DFT results

Crystal, Space group, Theory, Theoretical bandgap energy [eV]
Ag5Ga5Te6S4, C222, hybrid DFT (HSE06), 1.3